First-principles data

formula & space group & theory & shift in formation energy E_f on going from DFT to RPA [eV per atom] \\
\hline
AlCu2GaS4 & I-4 & derived from ABINIT (r²SCAN) and from the RPA on formation and cohesion (on r²SCAN's orbitals) & -0.05 \\